Calculated properties

According to r²SCAN, silver nickel manganese oxide (Ag2NiMn3O8) (#186) (remark: another spin order may be lower) has a magnetic moment of 11.00 μB per formula unit.